tetragonal Ta$_{8}$Cr in I4/mmm | MACE-MPA-0 (machine-learned potential) | lowest optical phonon at the zone centre (negative if imaginary) 71.18 cm⁻¹
beta-Ga2O3 in C2/m, Hf on Ga's site next to N on O's site | HSE06 | net spin moment (charge +3) 1 μB | net spin moment (charge +2) 0 μB | net spin moment (charge +1) 1 μB | net spin moment (charge 0) 0 μB